Computed values

r²SCAN+rVV10 gives Ba<sub>2</sub>AuZrTe<sub>5</sub> (barium gold zirconium telluride) in Cmc2<sub>1</sub> a calculated band gap E<sub>g</sub> of 0.00 eV.